- FeB-type YNi in Pnma: MACE-MPA-0 (machine-learned potential) cell volume (8 atoms) 162.3 Å³
- In2Nb2Ti3 in C2/m: r²SCAN cell volume (14 atoms) 259.3 Å³
- SnSi3Ge4 in P-43m: PBEsol unit cell volume 187.1 Å³, number of formula units Z 1
- CoLiNaCl4 in C2: r²SCAN+U+rVV10 unit-cell volume (Z = 2) 311.2 Å³